Calculated properties

Within SevenNet-0 (machine-learned potential), VZrTiN$_3$ in I4mm, #107 is found to have a frequency of the lowest Γ-point optical mode (negative values denote imaginary frequencies) of 106.0 cm⁻¹.

Within HSE06, RbKCu2F6 in P4/m is found to have a theoretical E$_g$ (direct) of 4.69 eV and a calculated density of 4.23 g/cc.

SrNiP in P63/mmc was studied in r2SCAN, where its net spin moment equals 0.00 Bohr magnetons per atom.

Within LAK, In2AlGaP3As in Amm2 is found to have a formation energy per atom of -0.51 eV atom⁻¹.

Within r2SCAN, Ca$_2$AgH$_6$ in I4/mmm, #139 is found to have a volume per atom of 10.4 A^3/atom.

2H-VTe$_2$ was studied in rev-vdW-DF2, where its formation energy per atom equals -0.30 eV atom⁻¹.

Within PBE, Cs$_2$AuBr in Fm$\bar{3}$m, #225 is found to have a calculated density of 5.31 g/cc, an energy relative to competing phases of 31 meV/atom and an atomization energy per atom of 2.50 eV atom⁻¹.

Within r2SCAN+rVV10, TiTaO$_4$ in Cmmm, #65 is found to have a spectral width of the transparent region above the lowest plasmon frequency of 2.71 eV, a hyperbolic bandwidth of 0.14 eV, a C* value in CIELAB colour space of 16, a perceptual lightness L* of 36, a color coordinate a* of 15 and a CIE 1976 colour parameter b* of -3.